First-principles data

CoFeVO4 (space group Imma) was studied in r2SCAN meta-GGA, where its cell volume V equals 289.8 Å³ and its number of formula units Z equals 4.

Within PET-OMat-S (machine-learned potential), wurtzite cadmium telluride is found to have a cell volume V (4 atoms) of 145.5 Å³ and a volume per atom of 36.37 Å³.

F3 Kr1 (space group P21/c, No. 14) was studied in rVV10, where its unit cell volume equals 262.2 Å³, its number of formula units Z equals 4 and its volume per atom equals 16.39 Å³.

Within r2SCAN meta-GGA, Al12 Y1 (space group P63/m, No. 176) is found to have a volume of the conventional unit cell (26 atoms) of 452.1 Å³ and a volume per atom of 17.39 Å³.

Within r2SCAN meta-GGA, Al1 In1 P1 Sb1 (space group R3m, No. 160) is found to have a unit cell volume (hexagonal axes) of 329.8 Å³ and a number of formula units Z of 3.

Hf1 S2 Te2 W1 (space group P3m1, No. 156) was studied in rVV10, where its cell volume V equals 145.8 Å³ and its number of atoms in the cell equals 6.

Within rigid-ion Morse (force field), ordered Sn0.5Ge0.5O2 (space group P-421m, No. 113) is found to have a cell volume V (12 atoms) of 127.6 Å³ and a volume per atom of 10.63 Å³.

Within PET-OMAD-S (machine-learned potential), Al1 Cu1 S1 Se1 (space group Pm, No. 6) is found to have a cell volume V (8 atoms) of 187.3 Å³ and a volume per atom of 23.41 Å³.

Al8 Fe4 U1 (space group I4/mmm, No. 139) was studied in r2SCAN meta-GGA, where its unit cell volume (26 atoms) equals 382.5 Å³ and its volume per atom equals 14.71 Å³.

Within r2SCAN meta-GGA, Mg2AlB4O (space group P-3m1) is found to have a unit cell volume of 215.8 Å³ and a number of formula units Z of 3.

Ga5N4P (space group I-4m2) was studied in DFT (PBEsol), where its unit-cell volume (20 atoms) equals 256.9 Å³ and its volume per atom equals 12.84 Å³.

ordered In0.2Al0.8Sb (space group Imm2, No. 44) was studied in DFT (PBEsol), where its unit cell volume equals 600.7 Å³ and its number of atoms in the cell equals 20.

C8 Sc3 V7 (space group I4/m, No. 87) was studied in r2SCAN meta-GGA, where its volume of the unit cell (144 atoms) equals 1571 Å³.

N4 Nb1 Ta1 Ti2 (space group P2/m, No. 10) was studied in r2SCAN+rVV10, where its volume of the unit cell equals 81.17 Å³ and its number of formula units Z equals 1.

Al1 C1 Zr3 (space group Pm-3m, No. 221) was studied in DFT-LDA, where its volume of the unit cell equals 88.59 Å³ and its number of formula units Z equals 1.

Pt7 Sb1 (space group Fm-3m, No. 225) was studied in PET-OMAD-S (machine-learned potential), where its unit cell volume equals 500.3 Å³ and its number of formula units Z equals 4.

Within MACE-MPA-0 (machine-learned potential), CsPrCdSe3 (space group Cmcm) is found to have a conventional cell volume of 829.6 Å³, a number of formula units Z of 4 and a volume per atom of 34.57 Å³.

SrMg3SiN4 (space group I41/a) was studied in r2SCANh, where its unit cell volume equals 1786 Å³ and its number of atoms in the cell equals 144.

Mg1 Pb4 Se2 Te3 (space group I4mm, No. 107) was studied in PET-OMat-S (machine-learned potential), where its unit-cell volume equals 644.1 Å³ and its number of atoms in the cell equals 20.

Within HSE06 hybrid DFT, Ag1 Al5 Se8 (space group F-43m, No. 216) is found to have a unit cell volume of 1223 Å³, a number of formula units Z of 4 and a volume per atom of 21.83 Å³.

F5 Mn6 O7 (space group Cm, No. 8) was studied in PBE+U, where its cell volume V (Z = 2) equals 416.9 Å³ and its volume per atom equals 11.58 Å³.

Within r2SCAN+rVV10, Ca1 Na1 O6 Ta2 (space group Amm2, No. 38) is found to have a volume of the conventional unit cell (Z = 2) of 230.4 Å³.

B2 Li2 S1 Se3 (space group C2, No. 5) was studied in r2SCAN meta-GGA, where its unit cell volume (16 atoms) equals 271.6 Å³.

Within DFT (PBEsol), Ni1 Pd1 Si1 (space group P4/nmm, No. 129) is found to have a conventional cell volume (Z = 2) of 74.50 Å³.

CsN3 (cesium azide) (space group P4/mmm, No. 123) was studied in DFT-LDA, where its unit-cell volume equals 82.48 Å³ and its number of atoms in the cell equals 4.

Ag12Ga3Sn (space group P4/mmm) was studied in PET-OMat-S (machine-learned potential), where its unit cell volume equals 288.6 Å³ and its number of atoms in the cell equals 16.

Within r2SCAN meta-GGA, Cu1 Hf3 Ni2 Zn3 (space group P-62m, No. 189) is found to have a cell volume (Z = 1) of 136.8 Å³.

Within DFT (PBEsol), Al3 As1 Bi3 In1 (space group Cm, No. 8) is found to have a unit cell volume (Z = 2) of 491.7 Å³ and a volume per atom of 30.73 Å³.

Ba2RuMgN (space group P4/mmm) was studied in r2SCAN+SOC, where its unit cell volume equals 132.3 Å³ and its number of atoms in the cell equals 5.

Pb1 S3 Se2 Zn4 (space group I4mm, No. 107) was studied in r2SCAN meta-GGA, where its cell volume equals 413.6 Å³ and its number of atoms in the cell equals 20.

Within r2SCAN meta-GGA, Pd5PbAs (space group P4/mmm) is found to have a conventional cell volume (Z = 1) of 117.4 Å³ and a volume per atom of 16.77 Å³.

Within r2SCAN meta-GGA, Ni4FeGa5 (space group P4/mmm) is found to have a unit cell volume (10 atoms) of 118.5 Å³ and a volume per atom of 11.85 Å³.